First-principles data

| Compound | Space group | Theory | Non-polar reference's energy above the crystal [meV/atom] |
|---|---|---|---|
| orthorhombic YVO<sub>2</sub>(SeO<sub>3</sub>)<sub>2</sub> | Aem2 | r2SCAN | 393 |